Computed values

With MACE-MPA-0 (machine-learned potential), we obtain for NbRhCoCu in F-43m a unit cell volume of 220.4 Å³ and a number of formula units Z of 4.
With r²SCAN, we obtain for Sc4N in P-3m1 a unit cell volume (Z = 1) of 97.70 Å³.
Calculations on orthorhombic ZnSiN2 with PBE0 yield a unit cell volume (Z = 4) of 164.6 Å³ and a volume per atom of 10.29 Å³.
With PET-OMat-S (machine-learned potential), we obtain for Y2ZrAs3 in I4/mmm a unit cell volume of 276.8 Å³, a number of atoms in the cell of 12 and a volume per atom of 23.07 Å³.